First-principles data

zinc-blende manganese monotelluride
functional: PBEsol
orbital moment of the most magnetic element: 0.031 μB

Mn3Sn [Fm-3m]
functional: r²SCAN+rVV10
remark: not the ground state; doubtful
orbital moment of the most magnetic element: 0.008 μB

CoFeTaTi [F-43m], (001) in-plane biaxial strain of -3%, no out-of-plane cell relaxation
functional: PBEsol
orbital moment of the most magnetic element: 0.048 μB
energy relative to the unstrained cell: 39.76 meV/atom
mean in-plane stress, positive in tension: -15.77 GPa

CrCu2NZn [P4/mmm], -4.5% equibiaxial strain in (001)
functional: r2SCAN
remark: doubtful
orbital moment of the most magnetic element: -0.012 μB
energy relative to the unstrained cell: 46.62 meV/atom
mean in-plane stress, positive in tension: -15.84 GPa

MnRhNiAl [Pmmm]
functional: PBEsol
orbital moment of the most magnetic element: 0.016 μB
shear modulus (Hill average): 74.24 GPa
Young's modulus (Hill average): 197.2 GPa
Poisson's ratio (Hill average): 0.328
longitudinal speed of sound in a polycrystal: 6.015 km/s
transverse speed of sound in a polycrystal: 3.043 km/s